Computed values

triclinic Br5 Li1 O4 W2 (P-1, no. 2) by r2SCAN+rVV10 => magnetic moment 0.00 μB/formula unit
TiTaO4 (Cmmm) by DFT (PBE) => total spin moment 0.75 μB per formula unit
orthorhombic As2 Pd2 Sr3 (Imm2, no. 44) by DFT (r2SCAN) => magnetic moment 0.00 μB/formula unit
tetragonal Pt4 Rb1 Si4 (I4/m, no. 87) by DFT (r2SCAN) => net moment per formula unit 0.00 μB